Computed values

Formula & Symmetry & Method & Result \\
\hline
In1 P1 Si1 & R3m, #160 & DFT (r2SCAN) & conventional cell volume (hexagonal axes) 426.6 Å³; number of atoms in the cell 18 \\
Pb2InAsO6 & P4/mmm & MACE-MPA-0 (machine-learned potential) & conventional cell volume 136.3 Å³; number of formula units Z 1 \\
Fe1 Mn1 Ni3 Pd3 & C2/m, #12 & DFT (PBEsol) & conventional cell volume (16 atoms) 200.7 Å³; volume per atom 12.54 Å³ \\
Al1 La2 Si2 & Immm, #71 & optB86b-vdW & conventional cell volume (10 atoms) 232.1 Å³ \\
BiSbSe3 & R3m & PET-OMat-S+D3(BJ) (machine-learned potential) & conventional cell volume (hexagonal axes) 410.7 Å³; number of formula units Z 3 \\
Cu7 O32 Pb1 W8 & C2, #5 & r²SCAN+U & conventional cell volume (96 atoms) 1080 Å³ \\
Cs2 Pt1 Te2 & Immm, #71 & DFT (PBEsol) & conventional cell volume 369.6 Å³; number of atoms in the cell 10 \\
Ge11 Si1 & Cm, #8 & Tersoff (force field) & conventional cell volume 537.4 Å³; number of atoms in the cell 24 \\